{"formula": "LiNi₂Al₃", "sg": "P-3m1", "xc": "r2SCAN meta-GGA", "net magnetization [μB/atom]": 0.00}